Simulation summary

[DFT-r2SCAN] Ac₂OC₂N₄ (C2/c): principal EFG component Vzz at the Ac site = -28.4 ×10²¹ V/m², ηQ(Ac) = 0.64, principal EFG component Vzz at the C site = -4.06 ×10²¹ V/m², ηQ(C) = 0.06, principal EFG component Vzz at the O site = -0.68 ×10²¹ V/m², ηQ(O) = 0.68
[r²SCAN+rVV10] C₁₄H₁₈N₁₂O₈Zn (P1̄): principal EFG component Vzz at the Zn site = -2.18 ×10²¹ V/m², ηQ(Zn) = 0.28, absolute value of eQV_zz/h at the zinc nucleus = 6.44 MHz, highest pure quadrupole resonance frequency of zinc = 1.90 MHz
[DFT-r2SCAN] RuCoZrSc (P4mm): principal EFG component Vzz at the Sc site = 0.01 ×10²¹ V/m², principal EFG component Vzz at the Zr site = 1.19 ×10²¹ V/m², ηQ(Zr) = 0.00, absolute value of eQV_zz/h at the zirconium nucleus = 5.08 MHz, highest pure quadrupole resonance frequency of zirconium = 1.52 MHz, principal EFG component Vzz at the Co site = -1.65 ×10²¹ V/m²
[DFT-r2SCAN] IrSrLiH₆ (F4̄3m): principal EFG component Vzz at the Li site = 0.00 ×10²¹ V/m², principal EFG component Vzz at the Sr site = 0.00 ×10²¹ V/m², principal EFG component Vzz at the Ir site = 0.00 ×10²¹ V/m², principal EFG component Vzz at the H site = 1.17 ×10²¹ V/m², ηQ(H) = 0.23, absolute value of eQV_zz/h at the hydrogen nucleus = 0.081 MHz
[DFT-r2SCAN] ordered Hf₀.₅Zr₀.₅PdCuIn (P4̄m2): principal EFG component Vzz at the Hf site = 1.83 ×10²¹ V/m², ηQ(Hf) = 0.00, absolute value of eQV_zz/h at the hafnium nucleus = 149 MHz, highest pure quadrupole resonance frequency of hafnium = 32.0 MHz, principal EFG component Vzz at the Zr site = -0.16 ×10²¹ V/m², ηQ(Zr) = 0.00
[DFT-r2SCAN] AlW₅ (Cmmm): principal EFG component Vzz at the Al site = -0.60 ×10²¹ V/m², ηQ(Al) = 0.52, absolute value of eQV_zz/h at the aluminum nucleus = 2.12 MHz, highest pure quadrupole resonance frequency of aluminum = 0.607 MHz
[DFT-r2SCAN] lanarkite-type dilead molybdate: principal EFG component Vzz at the Mo site = -3.63 ×10²¹ V/m², ηQ(Mo) = 0.57, absolute value of eQV_zz/h at the molybdenum nucleus = 1.93 MHz, highest pure quadrupole resonance frequency of molybdenum = 0.548 MHz
[r²SCAN+rVV10] SrH₂Cl₂ (C2/m): principal EFG component Vzz at the Sr site = 5.05 ×10²¹ V/m², ηQ(Sr) = 0.01, absolute value of eQV_zz/h at the strontium nucleus = 37.3 MHz, highest pure quadrupole resonance frequency of strontium = 6.21 MHz, principal EFG component Vzz at the H site = 3.24 ×10²¹ V/m², ηQ(H) = 0.01
[DFT-r2SCAN] Au₄MgCa₂Si₃ (P4̄m2): principal EFG component Vzz at the Ca site = 1.11 ×10²¹ V/m², ηQ(Ca) = 0.56, absolute value of eQV_zz/h at the calcium nucleus = 1.10 MHz, highest pure quadrupole resonance frequency of calcium = 0.228 MHz, principal EFG component Vzz at the Mg site = 0.05 ×10²¹ V/m², ηQ(Mg) = 0.00
[DFT-r2SCAN] NiLa₂CaSr (P4/mmm): principal EFG component Vzz at the Sr site = -0.59 ×10²¹ V/m², ηQ(Sr) = 0.00, absolute value of eQV_zz/h at the strontium nucleus = 4.34 MHz, highest pure quadrupole resonance frequency of strontium = 0.723 MHz, principal EFG component Vzz at the Ca site = -5.59 ×10²¹ V/m², ηQ(Ca) = 0.00
[r²SCAN+rVV10] C₆H₈ClNO₃ (P2₁/c): principal EFG component Vzz at the N site = 1.85 ×10²¹ V/m², ηQ(N) = 0.10, absolute value of eQV_zz/h at the nitrogen nucleus = 0.914 MHz, highest pure quadrupole resonance frequency of nitrogen = 0.707 MHz, principal EFG component Vzz at the Cl site = 2.84 ×10²¹ V/m², ηQ(Cl) = 0.86
[DFT-r2SCAN] Al₂Hg₂Ac (P4/nmm): principal EFG component Vzz at the Ac site = 10.9 ×10²¹ V/m², ηQ(Ac) = 0.00
[r²SCAN+U] BiFe2GaO6 (C2/c): principal EFG component Vzz at the Bi site = 31.1 ×10²¹ V/m², ηQ(Bi) = 0.10, absolute value of eQV_zz/h at the bismuth nucleus = 317 MHz, highest pure quadrupole resonance frequency of bismuth = 52.8 MHz, principal EFG component Vzz at the Fe site = 2.59 ×10²¹ V/m², ηQ(Fe) = 0.58
[DFT-r2SCAN] IrLu₆O₁₂ (R3̄): principal EFG component Vzz at the Lu site = -30.5 ×10²¹ V/m², ηQ(Lu) = 0.30, absolute value of eQV_zz/h at the lutetium nucleus = 2571 MHz, highest pure quadrupole resonance frequency of lutetium = 546 MHz
[DFT-r2SCAN] Mg2CrIr5B2 (P4/mbm): principal EFG component Vzz at the Mg site = -0.38 ×10²¹ V/m², absolute value of eQV_zz/h at the magnesium nucleus = 1.84 MHz, highest pure quadrupole resonance frequency of magnesium = 0.548 MHz, principal EFG component Vzz at the Cr site = -2.29 ×10²¹ V/m², ηQ(Cr) = 0.00
[DFT-r2SCAN] Ag₂SbTeS₄ (C2/c): principal EFG component Vzz at the Sb site = 2.46 ×10²¹ V/m², ηQ(Sb) = 0.76, absolute value of eQV_zz/h at the antimony nucleus = 32.2 MHz, highest pure quadrupole resonance frequency of antimony = 8.88 MHz, principal EFG component Vzz at the Te site = -86.2 ×10²¹ V/m², ηQ(Te) = 0.02
[DFT-r2SCAN] Au₂NbMg (P4/mmm): principal EFG component Vzz at the Mg site = 0.03 ×10²¹ V/m², principal EFG component Vzz at the Nb site = 4.35 ×10²¹ V/m², ηQ(Nb) = 0.00, absolute value of eQV_zz/h at the niobium nucleus = 33.7 MHz, highest pure quadrupole resonance frequency of niobium = 5.61 MHz
[DFT-r2SCAN] ZnPt₉Sc₂ (P4/mmm): principal EFG component Vzz at the Sc site = -0.10 ×10²¹ V/m², ηQ(Sc) = 0.00, absolute value of eQV_zz/h at the scandium nucleus = 0.537 MHz, highest pure quadrupole resonance frequency of scandium = 0.115 MHz, principal EFG component Vzz at the Zn site = 0.26 ×10²¹ V/m², ηQ(Zn) = 0.00
[DFT-r2SCAN] RhRu₂HfB (P4/mmm): principal EFG component Vzz at the Hf site = -3.26 ×10²¹ V/m², ηQ(Hf) = 0.00, absolute value of eQV_zz/h at the hafnium nucleus = 266 MHz, highest pure quadrupole resonance frequency of hafnium = 56.9 MHz, principal EFG component Vzz at the Ru site = -6.26 ×10²¹ V/m², ηQ(Ru) = 0.99
[r²SCAN+rVV10] LaOHBr₂ (P2₁/m): principal EFG component Vzz at the La site = -22.3 ×10²¹ V/m², ηQ(La) = 0.24, absolute value of eQV_zz/h at the lanthanum nucleus = 111 MHz, highest pure quadrupole resonance frequency of lanthanum = 23.7 MHz, principal EFG component Vzz at the O site = 11.4 ×10²¹ V/m², ηQ(O) = 0.41
[DFT-r2SCAN] ZrPt9Sb2 (P4/mmm): principal EFG component Vzz at the Zr site = -0.43 ×10²¹ V/m², ηQ(Zr) = 0.00, absolute value of eQV_zz/h at the zirconium nucleus = 1.83 MHz, highest pure quadrupole resonance frequency of zirconium = 0.550 MHz, principal EFG component Vzz at the Sb site = -1.70 ×10²¹ V/m², ηQ(Sb) = 0.00
[r²SCAN+U+rVV10] Rb6MnCl8 (Fm-3m): principal EFG component Vzz at the Rb site = 4.17 ×10²¹ V/m², ηQ(Rb) = 0.62, absolute value of eQV_zz/h at the rubidium nucleus = 13.4 MHz, highest pure quadrupole resonance frequency of rubidium = 7.14 MHz, principal EFG component Vzz at the Mn site = 0.00 ×10²¹ V/m²
[DFT-r2SCAN] Pt₂ScLaSi₂ (P3̄m1): principal EFG component Vzz at the La site = -5.45 ×10²¹ V/m², ηQ(La) = 0.00, absolute value of eQV_zz/h at the lanthanum nucleus = 27.1 MHz, highest pure quadrupole resonance frequency of lanthanum = 5.81 MHz, principal EFG component Vzz at the Sc site = 2.32 ×10²¹ V/m², ηQ(Sc) = 0.00
[DFT-r2SCAN] CrGaAl (P42/mmc): principal EFG component Vzz at the Cr site = -3.27 ×10²¹ V/m², ηQ(Cr) = 0.00, absolute value of eQV_zz/h at the chromium nucleus = 11.9 MHz, highest pure quadrupole resonance frequency of chromium = 5.94 MHz, principal EFG component Vzz at the Ga site = 14.2 ×10²¹ V/m², ηQ(Ga) = 0.44
[DFT-r2SCAN] NiCoHf₄P₂ (Pm): principal EFG component Vzz at the Co site = -2.70 ×10²¹ V/m², ηQ(Co) = 0.44, absolute value of eQV_zz/h at the cobalt nucleus = 27.4 MHz, highest pure quadrupole resonance frequency of cobalt = 5.75 MHz, principal EFG component Vzz at the Ni site = -2.76 ×10²¹ V/m², ηQ(Ni) = 0.78
[DFT-r2SCAN] CuTb₂KS₄ (Cmcm): principal EFG component Vzz at the K site = 0.68 ×10²¹ V/m², ηQ(K) = 0.64, absolute value of eQV_zz/h at the potassium nucleus = 0.990 MHz, highest pure quadrupole resonance frequency of potassium = 0.527 MHz, principal EFG component Vzz at the Cu site = -2.46 ×10²¹ V/m², ηQ(Cu) = 0.92
[r²SCAN+rVV10] In₆I₃BrCl₂ (C2/m): principal EFG component Vzz at the Br site = 15.0 ×10²¹ V/m², ηQ(Br) = 0.16, absolute value of eQV_zz/h at the bromine nucleus = 112 MHz, highest pure quadrupole resonance frequency of bromine = 56.3 MHz, principal EFG component Vzz at the Cl site = -2.73 ×10²¹ V/m², ηQ(Cl) = 0.85
[r²SCAN+rVV10] Ba₆PS₄ (Cmcm): principal EFG component Vzz at the P site = -3.51 ×10²¹ V/m², ηQ(P) = 0.72
[DFT-r2SCAN] Al₂Ca₅Si₂N₈ (Pbcn): principal EFG component Vzz at the Al site = 2.82 ×10²¹ V/m², ηQ(Al) = 0.69, absolute value of eQV_zz/h at the aluminum nucleus = 9.99 MHz, highest pure quadrupole resonance frequency of aluminum = 2.78 MHz, principal EFG component Vzz at the Si site = 3.95 ×10²¹ V/m², ηQ(Si) = 0.82
[DFT-r2SCAN] PdY₂O₄ (Pbca): principal EFG component Vzz at the Y site = 4.67 ×10²¹ V/m², ηQ(Y) = 0.86
[r²SCAN+U] FeLaCaO₄ (C222₁): principal EFG component Vzz at the Ca site = -4.37 ×10²¹ V/m², ηQ(Ca) = 0.86, absolute value of eQV_zz/h at the calcium nucleus = 4.31 MHz, highest pure quadrupole resonance frequency of calcium = 0.850 MHz, principal EFG component Vzz at the La site = -18.5 ×10²¹ V/m², ηQ(La) = 0.43
[DFT-r2SCAN] TiPdO₄ (Cmmm): principal EFG component Vzz at the Ti site = -1.90 ×10²¹ V/m², ηQ(Ti) = 0.96, absolute value of eQV_zz/h at the titanium nucleus = 11.4 MHz, highest pure quadrupole resonance frequency of titanium = 2.19 MHz